{"formula": "BeCd4Te5", "sg": "Imm2, no. 44", "xc": "PET-MAD-S 1.6 (machine-learned potential)", "conventional cell volume (20 atoms) [Å³]": 645.3}
{"formula": "CoInSc", "sg": "Pnma, no. 62", "xc": "r2SCAN meta-GGA", "conventional cell volume [Å³]": 219.1, "number of formula units Z": 4, "volume per atom [Å³]": 18.26}
{"formula": "Li3PaO4", "sg": "I4/mmm", "xc": "r2SCAN meta-GGA", "conventional cell volume [Å³]": 170.4, "number of atoms in the cell": 16}
{"formula": "AgBaSbSn", "sg": "Cmcm, no. 63", "xc": "DFT (PBEsol)", "conventional cell volume (16 atoms) [Å³]": 462.2}